First-principles data

* Ba3Sr4O7 in R-3m: r²SCAN volume of the unit cell (hexagonal axes, Z = 3) 792.1 Å³
* K2CePaS4 in P2/m: r2SCAN+rVV10 volume of the unit cell 216.6 Å³, number of atoms in the cell 8